{"compound": "Li2Ga2SeTe3", "space_group": "No. 5", "method": "DFT-PBEsol", "volume of the conventional unit cell [Å³]": 441.6, "number of formula units Z": 2}
{"compound": "table salt", "method": "DFT-HSE06", "volume of the conventional unit cell [Å³]": 180.2, "number of atoms in the cell": 8, "volume per atom [Å³]": 22.53}
{"compound": "Sr2IrGe", "space_group": "No. 38", "method": "rev-vdW-DF2", "volume of the conventional unit cell [Å³]": 225.9, "number of formula units Z": 2, "volume per atom [Å³]": 28.24}
{"compound": "RuIr", "space_group": "No. 187", "method": "DFT-PBEsol", "volume of the conventional unit cell [Å³]": 27.40, "number of atoms in the cell": 2, "volume per atom [Å³]": 13.70}
{"compound": "BaSc2B2O7", "space_group": "No. 155", "method": "MACE-MPA-0 (machine-learned potential)", "volume of the conventional unit cell (hexagonal axes) [Å³]": 653.1, "number of formula units Z": 3}
{"compound": "zinc manganese oxide", "space_group": "No. 88", "method": "r²SCAN+U", "volume of the conventional unit cell (28 atoms) [Å³]": 300.2}
{"compound": "Pd2Ga", "space_group": "No. 62", "method": "rev-vdW-DF2", "volume of the conventional unit cell [Å³]": 177.0, "number of atoms in the cell": 12}
{"compound": "rock-salt yttrium monosulphide", "space_group": "No. 225", "method": "DFT-r2SCAN", "volume of the conventional unit cell [Å³]": 168.7, "number of atoms in the cell": 8}
{"compound": "Ba2RuO3N", "space_group": "Immm", "method": "DFT-r2SCAN", "volume of the conventional unit cell (14 atoms) [Å³]": 212.0}
{"compound": "LaCo2As2", "space_group": "No. 139", "method": "DFT-r2SCAN", "volume of the conventional unit cell [Å³]": 172.6, "number of atoms in the cell": 10}
{"compound": "WCr3Ni12", "space_group": "No. 123", "method": "DFT-r2SCAN", "volume of the conventional unit cell [Å³]": 179.5, "number of formula units Z": 1}
{"compound": "PbSnSTe", "space_group": "No. 160", "method": "PET-MAD-S 1.6 (machine-learned potential)", "volume of the conventional unit cell (hexagonal axes) [Å³]": 357.3, "number of formula units Z": 3, "volume per atom [Å³]": 29.77}
{"compound": "BaSr", "space_group": "No. 221", "method": "SCAN", "volume of the conventional unit cell [Å³]": 119.8, "number of formula units Z": 1}
{"compound": "YNi2Al", "space_group": "P63/mmc", "method": "DFT-HSE06", "volume of the conventional unit cell [Å³]": 131.5, "number of formula units Z": 2}
{"compound": "Sc3Ni2Ga9", "space_group": "Immm", "method": "r²SCAN+rVV10", "volume of the conventional unit cell (28 atoms) [Å³]": 441.6}
{"compound": "SrAl2SnO6", "space_group": "R32", "method": "SevenNet-0 (machine-learned potential)", "volume of the conventional unit cell (hexagonal axes) [Å³]": 321.5, "number of formula units Z": 3, "volume per atom [Å³]": 10.72}
{"compound": "La6Pt4NiAuIn6", "space_group": "No. 189", "method": "DFT-r2SCAN", "volume of the conventional unit cell (18 atoms) [Å³]": 430.6}
{"compound": "thallium manganese trichloride", "space_group": "No. 62", "method": "r²SCAN+U+rVV10", "volume of the conventional unit cell (Z = 4) [Å³]": 493.8}
{"compound": "MnFe2Ni2", "space_group": "C2/m", "method": "PET-OMat-S (machine-learned potential)", "volume of the conventional unit cell (Z = 2) [Å³]": 108.5}
{"compound": "Sr3In(BO3)3", "space_group": "No. 148", "method": "DFT-r2SCAN", "volume of the conventional unit cell (hexagonal axes) [Å³]": 1183, "number of atoms in the cell": 96, "volume per atom [Å³]": 12.32}
{"compound": "PtGa2Te4", "space_group": "No. 11", "method": "r²SCAN+rVV10", "volume of the conventional unit cell [Å³]": 402.5, "number of formula units Z": 2, "volume per atom [Å³]": 28.75}
{"compound": "AgCuBeSiTe4", "space_group": "I-4", "method": "HSE06+D3", "volume of the conventional unit cell (Z = 2) [Å³]": 402.9}
{"compound": "V5Cr3", "space_group": "P4/mmm", "method": "DFT-r2SCAN", "volume of the conventional unit cell [Å³]": 99.49, "number of formula units Z": 1}
{"compound": "SrV2Nb2O9", "space_group": "No. 41", "method": "PBE+U", "volume of the conventional unit cell (Z = 4) [Å³]": 823.8}